Simulation summary

crystal	symmetry	case	method	enthalpy relative to the Cmcm structure [meV/atom]
RbHS	Cmc21	at 3 GPa	RPA@r²SCAN	19.99